{"compound": "Ba₃SeTe₂", "space_group": "Immm", "method": "DFT-PBEsol", "ε(0)": 14}
{"compound": "CuSeO₄·H₂O", "space_group": "P-1", "method": "r2SCAN and HSE06", "ε(0)": 6}
{"compound": "GaAl₂B₂N₅", "space_group": "Cm", "method": "DFT-PBEsol", "ε(0)": 11}
{"compound": "ZrTiS₄Br₄", "space_group": "C2", "method": "r2SCAN+D3(BJ)-ATM", "remark": "doubtful", "ε(0)": 7}